## Lu2Cu2Co2AsP3 [C2]
PBEsol+DMFT results
Sommerfeld coefficient: 9.31 mJ/(mol K²)

## tetragonal WPd2Ag [P4/mmm, tetragonal], at 16 GPa
PBEsol+DMFT results
Sommerfeld coefficient: 9.060 mJ/(mol K²)

## tetragonal BaRh2B2 [I4/mmm, tetragonal]
PBEsol+DMFT results
Sommerfeld coefficient: 3.020 mJ/(mol K²)

## orthorhombic RhAsS [Pca21, orthorhombic]
r2SCAN results
vibrational entropy at 50 K: 2.7 J/(mol K)
vibrational entropy at 100 K: 15.3 J/(mol K)
vibrational entropy at 200 K: 46.2 J/(mol K)
vibrational entropy at 298 K: 70.8 J/(mol K)
vibrational entropy at 600 K: 119.7 J/(mol K)
vibrational entropy at 1000 K: 157.2 J/(mol K)

## Co2InSnO6 [R3]
r²SCAN+U results
isochoric heat capacity CV at T = 50 K: 21 J/(mol K)
isochoric heat capacity CV at T = 100 K: 67 J/(mol K)
isochoric heat capacity CV at T = 200 K: 145 J/(mol K)
isochoric heat capacity CV at T = 298 K: 188 J/(mol K)
isochoric heat capacity CV at T = 600 K: 231 J/(mol K)
isochoric heat capacity CV at T = 1000 K: 242 J/(mol K)

## monoclinic K2ReI6 (potassium hexaiodorhenate) [P21/c, monoclinic]
r²SCAN+rVV10 results
isochoric heat capacity CV at T = 50 K: 138.6 J/(mol K)
isochoric heat capacity CV at T = 100 K: 193.5 J/(mol K)
isochoric heat capacity CV at T = 200 K: 216.0 J/(mol K)
isochoric heat capacity CV at T = 298 K: 220.5 J/(mol K)
isochoric heat capacity CV at T = 600 K: 223.2 J/(mol K)
isochoric heat capacity CV at T = 1000 K: 224.1 J/(mol K)

## monoclinic Ni2Al9 [P21/c, monoclinic]
r2SCAN results
energy above the convex hull: 10 meV/atom
energy of cohesion: 4.07 eV per atom
DOS at the Fermi level: 0.34 per eV per atom
γ_bare: 8.7 mJ/(mol K²)
density: 3.66 g/cm3

## tetragonal Ti4CoAg [P4/mmm, tetragonal]
PBEsol+DMFT results
Sommerfeld coefficient: 14.982 mJ/(mol K²)

## Nb2In [I4/mmm]
r2SCAN results
energy above the convex hull: 43 meV/atom
energy of cohesion: 5.14 eV per atom
DOS at the Fermi level: 0.68 per eV per atom
γ_bare: 4.83 mJ/(mol K²)
density: 8.59 g/cm3

## monoclinic Y4CICl4 [C2/m, monoclinic]
r²SCAN+rVV10 results
energy above the convex hull: 22 meV/atom
energy of cohesion: 5.08 eV per atom
DOS at the Fermi level: 0.40 per eV per atom
γ_bare: 9.3 mJ/(mol K²)
density: 4.17 g/cm3
DFT+SOC formation energy: -1.895 eV per atom

## La2Rh3CuGe4 [P-4m2]
r2SCAN results
energy above the convex hull: 63 meV/atom
energy of cohesion: 5.17 eV per atom
DOS at the Fermi level: 0.63 per eV per atom
γ_bare: 14.8 mJ/(mol K²)
density: 8.38 g/cm3

## tetragonal Nb5Te2 [I4/mmm, tetragonal]
PBEsol+DMFT results
Sommerfeld coefficient: 16.030 mJ/(mol K²)

## MgCdSi2P4 [I-4]
r2SCAN results
vibrational entropy at 50 K: 16.8 J/(mol K)
vibrational entropy at 100 K: 54.4 J/(mol K)
vibrational entropy at 200 K: 130.4 J/(mol K)
vibrational entropy at 298 K: 192.0 J/(mol K)
vibrational entropy at 600 K: 318.4 J/(mol K)
vibrational entropy at 1000 K: 417.6 J/(mol K)

## FeNi2Cu [I4/mmm]
r2SCAN results
energy above the convex hull: 39 meV/atom
energy of cohesion: 4.52 eV per atom
DOS at the Fermi level: 0.46 per eV per atom
γ_bare: 4.36 mJ/(mol K²)
density: 8.89 g/cm3

## Hf3ZrNi2 [Cmcm]
r2SCAN results
energy above the convex hull: 24 meV/atom
energy of cohesion: 6.00 eV per atom
DOS at the Fermi level: 0.72 per eV per atom
γ_bare: 10.20 mJ/(mol K²)
density: 11.53 g/cm3
DFT+SOC formation energy: -0.324 eV per atom

## tetragonal La2MnRh3As4 [P-4m2, tetragonal]
r2SCAN results
energy above the convex hull: 22 meV/atom
energy of cohesion: 4.92 eV per atom
DOS at the Fermi level: 0.43 per eV per atom
γ_bare: 10.1 mJ/(mol K²)
density: 8.23 g/cm3